YbCrO3 in Pnma by r2SCAN+U -> electrons per atom (filled shells, Yb 5d) 1.1, band centre from the valence band top (filled shells, Yb 5d) -3.98 eV, electrons per atom (filled shells, Yb 4f) 13.1, band centre from the valence band top (filled shells, Yb 4f) -1.73 eV, electrons per atom (filled shells, Cr 3d) 4.1, band centre from the valence band top (filled shells, Cr 3d) -2.40 eV
monoclinic Rh2Se2BrCl in Cm by r2SCAN+rVV10 -> theoretical least direct gap 0.95 eV
tetragonal Ba2YO3F in P4/nmm, electrons by r2SCAN + SOC -> highest power factor over relaxation time (300 K) 4.0 ×10¹⁰ W/(m K² s), highest power factor over relaxation time (600 K) 8.4 ×10¹⁰ W/(m K² s), highest power factor over relaxation time (900 K) 13 ×10¹⁰ W/(m K² s)
monoclinic Ba2Bi2O2S3 in C2/m, (100) biaxial strain, ε = -1.5% by GGA-PBEsol -> theoretical band gap 1.6 eV
monoclinic HfB2O5 in P2_1/c, 600 K by r²SCAN -> cubic forces at classical thermal displacements percent of harmonic 14, four phonon percent of heat carrying phonons scattering 5, tunnelling percent of conductivity 14
monoclinic CsFeO2 in C2/c by r2SCAN+U -> net magnetic moment 0.0 μB per atom
cubic BaLaRh4 in F-43m by r²SCAN -> electron phonon coupling lambda 0.50, three lowest branches share of lambda 16 %, superconducting temperature 0.93 K, superconducting temperature anisotropic 0.83 K, superconducting temperature by McMillan's formula 1.0 K, superconducting temperature by Allen and Dynes formula 1.1 K
monoclinic Na6Cd7S10 in Cm by r²SCAN -> electrons per atom (filled shells, Cd 4d) 10, band centre from the valence band top (filled shells, Cd 4d) -7.92 eV, electrons per atom (filled shells, S 3p) 5.3, band centre from the valence band top (filled shells, S 3p) -1.97 eV
Sn2SbTe in I41/amd by r2SCAN+rVV10 -> field gradient Vzz (Te) -7.24 ×10²¹ V/m², field gradient's asymmetry (Te) 0.00
trigonal CdHfN2 in P3m1 by HISS -> theoretical smallest direct gap 2.952 eV, hole mass (harmonic mean over directions) 0.436 m_e, shear modulus (Hill average) 75.39 GPa, Young's modulus (Hill average) 200.2 GPa, elastic constant C11 356.4 GPa, elastic constant C12 123.7 GPa
cubic Ba3Fe3O6(AsO4) in P2_13 by r2SCAN+U -> volume 18 Å³ per atom
Li2RaP2 in I4/mmm by r²SCAN -> electron mass (in the ab plane) 0.32 m_e, electron mass (along c) 2.9 m_e